Formula & Space group & Theory & Remark & Result \\
\hline
YFeSi & P4/nmm & DFT (r2SCAN) & - & total magnetic moment 2.99 μB/formula unit \\
Ag$_{2}$CdSiTe$_{4}$ & I$\bar{4}$, #82 & DFT (r2SCAN) & - & net magnetic moment 0.00 μB per formula unit \\
LiBO2 & Pna21 & r2SCAN+rVV10 & - & net magnetic moment 0.00 μB per formula unit \\
Nb3PdPt6Au2 & Cm & DFT (r2SCAN) & - & total magnetic moment 0.00 μB/formula unit \\
Ba6PtTe8 & Fm-3m & r2SCAN+rVV10 & - & net magnetisation per formula unit 0.00 Bohr magnetons \\
CoFeGeRu & R3m, #160 & hybrid DFT (HSE06) & another spin order may be lower & magnetic moment per formula unit 5.0 μB \\
Nb3RuPtB4 & Pmmn & DFT (PBEsol) & - & magnetic moment per formula unit 0.00 μB \\
K2NiF4-type Ca$_{2}$O$_{4}$Si & - & DFT (r2SCAN) & - & magnetic moment 0.00 μB/formula unit \\
2Ha-Se$_{2}$Ta & - & DFT (r2SCAN) & - & magnetic moment 0.00 μB per formula unit \\
CsCl-type AuCs & - & hybrid DFT (HSE06) & - & total magnetic moment 0.00 μB per formula unit \\
Ge$_{2}$N$_{10}$Sc$_{7}$ & P$\bar{3}$m1, #164 & DFT (r2SCAN) & - & total magnetic moment per formula unit 0.00 μB \\
Cr$_{4}$Cu$_{3}$S$_{8}$ & R3m, #160 & DFT (r2SCAN) & - & magnetic moment per formula unit 11.02 μB \\
Co$_{2}$Fe$_{3}$Sn$_{3}$ & Pmmm, #47 & mBEEF & another spin order may be lower & total magnetic moment 8.40 μB per formula unit \\
Zr2CoCu & P21/m & DFT (r2SCAN) & - & magnetic moment 0.00 μB/formula unit \\
Al$_{4}$C$_{4}$Hf & P$\bar{3}$m1, #164 & DFT (r2SCAN) & - & total spin moment 0.00 μB per formula unit \\
FeMn$_{5}$Rh$_{6}$ & Immm, #71 & DFT (r2SCAN) & - & net moment per formula unit 0.00 μB \\